Computed values

formula	space group	method	result
CsNi3F12	P-3	r2SCAN+U	density 3.95 g/cm³; energy above competing phases 27 meV/atom
LuOF	R-3m	r2SCAN+D4	density 9.44 g/cm³; energy above competing phases 14 meV/atom
Na6Ni3Sn7O20	Pm	r2SCAN+U	density 5.67 g/cm³; energy above competing phases 88 meV/atom
Li2Y2S3	R-3m	r2SCAN+rVV10	density 3.69 g/cm³; energy above competing phases 21 meV/atom; cohesive energy 4.97 eV/atom; states at Fermi level 0.24 per eV per atom
Sc4Ru7Si6	Im-3m	r2SCAN meta-GGA	density 6.87 g/cm³; cohesive energy 5.97 eV/atom; states at Fermi level 0.60 per eV per atom
LaTbNi2Si4	Amm2	r2SCAN meta-GGA	density 6.29 g/cm³; energy above competing phases 146 meV/atom; states at Fermi level 0.48 per eV per atom
LaRhIn	P-62m	r2SCAN meta-GGA	density 8.49 g/cm³; energy above competing phases 14 meV/atom; cohesive energy 4.73 eV/atom; states at Fermi level 0.79 per eV per atom
PtCuB	R3m	r2SCAN+rVV10	density 12.66 g/cm³; energy above competing phases 206 meV/atom; cohesive energy 5.49 eV/atom; states at Fermi level 0.19 per eV per atom